DFT results

Task: estimate the DFT-HSE06 result for the complex formed by an As-on-Ga antisite defect and substitutional Cu on the Ga site (As_Ga–Cu_Ga) in ZB GaAs.
Answer: net spin moment at charge +1 1 μB, net spin moment at charge 0 0 μB and net spin moment at charge -1 1 μB